Simulation summary

Within r2SCAN+rVV10, BaIn2Te4 in P4/nbm (absolute temperature 300 K) is found to have a percentage ratio of third-order to harmonic forces under classical thermal sampling of 21, a four-phonon scattering as a percentage of all scattering of heat-carrying phonons of 9 and a percentage contribution of tunneling to thermal conductivity of 5. Within r2SCAN meta-GGA, magnesium sesquicarbide in C2/m (absolute temperature 300 K) is found to have a percentage ratio of third-order to harmonic forces under classical thermal sampling of 16, a four-phonon scattering as a percentage of all scattering of heat-carrying phonons of 9 and a percentage contribution of tunneling to thermal conductivity of 2. Nb2Te3 in C2/m (absolute temperature 300 K) was studied in r2SCAN+rVV10, where its percentage ratio of third-order to harmonic forces under classical thermal sampling equals 16, its four-phonon scattering as a percentage of all scattering of heat-carrying phonons equals 6 and its percentage contribution of tunneling to thermal conductivity equals 5. Cs6InAs3 in P21/m (at 300 K) was studied in r2SCAN+rVV10, where its percentage ratio of third-order to harmonic forces under classical thermal sampling equals 26, its four-phonon scattering as a percentage of all scattering of heat-carrying phonons equals 15 and its percentage contribution of tunneling to thermal conductivity equals 34. Within r2SCAN+rVV10, Ag3NbSe2S2 in Cmm2 (absolute temperature 300 K) is found to have a percentage ratio of third-order to harmonic forces under classical thermal sampling of 21, a four-phonon scattering as a percentage of all scattering of heat-carrying phonons of 36 and a percentage contribution of tunneling to thermal conductivity of 4. Within r2SCAN+rVV10, Ba2MgSb2 in Ibam (absolute temperature 600 K) is found to have a percentage ratio of third-order to harmonic forces under classical thermal sampling of 28, a four-phonon scattering as a percentage of all scattering of heat-carrying phonons of 16 and a percentage contribution of tunneling to thermal conductivity of 17. Within r2SCAN+rVV10, PtGe2Te2S2 in C2/m (absolute temperature 300 K) is found to have a percentage ratio of third-order to harmonic forces under classical thermal sampling of 16, a four-phonon scattering as a percentage of all scattering of heat-carrying phonons of 6 and a percentage contribution of tunneling to thermal conductivity of 1. Rb2Se3 in Cmc2_1 (absolute temperature 300 K) was studied in r2SCAN+rVV10, where its percentage ratio of third-order to harmonic forces under classical thermal sampling equals 27, its four-phonon scattering as a percentage of all scattering of heat-carrying phonons equals 10 and its percentage contribution of tunneling to thermal conductivity equals 16.